First-principles data

C7H3N2NaO6 (P3121) by r2SCAN and r2SCAN+rVV10 (remark: signs depend on the cell's orientation) -> electrons' part of the Pockels coefficient (r11) -1.10 pm/V, electrons' part of the Pockels coefficient (r41) 0.00 pm/V
BaGaAlO4 (C2) by DFT-r2SCAN (remark: signs depend on the cell's orientation) -> electrons' part of the Pockels coefficient (r32) -0.51 pm/V, electrons' part of the Pockels coefficient (r43) -0.50 pm/V, electrons' part of the Pockels coefficient (r61) 0.19 pm/V, electrons' part of the Pockels coefficient (r22) 0.23 pm/V, electrons' part of the Pockels coefficient (r52) 0.17 pm/V, electrons' part of the Pockels coefficient (r41) 0.16 pm/V
Sb6O5F8 (P1) by r2SCAN and r2SCAN+rVV10 (remark: signs depend on the cell's orientation) -> electrons' part of the Pockels coefficient (r51) -0.58 pm/V, electrons' part of the Pockels coefficient (r33) -1.05 pm/V, electrons' part of the Pockels coefficient (r11) -0.89 pm/V, electrons' part of the Pockels coefficient (r42) -0.59 pm/V, electrons' part of the Pockels coefficient (r61) 0.12 pm/V, electrons' part of the Pockels coefficient (r23) -0.61 pm/V
MgZnTe2 (Pmn21) by r2SCAN and r2SCAN+rVV10 (remark: signs depend on the cell's orientation) -> electrons' part of the Pockels coefficient (r33) 2.98 pm/V, electrons' part of the Pockels coefficient (r13) -1.44 pm/V, electrons' part of the Pockels coefficient (r51) -1.41 pm/V, electrons' part of the Pockels coefficient (r23) -1.19 pm/V, electrons' part of the Pockels coefficient (r42) -1.14 pm/V
Ba4Hf3TiO12 (Amm2) by DFT-r2SCAN (remark: signs depend on the cell's orientation) -> electrons' part of the Pockels coefficient (r51) 0.48 pm/V, electrons' part of the Pockels coefficient (r33) 0.55 pm/V, electrons' part of the Pockels coefficient (r13) 0.46 pm/V, electrons' part of the Pockels coefficient (r42) 0.03 pm/V, electrons' part of the Pockels coefficient (r23) 0.03 pm/V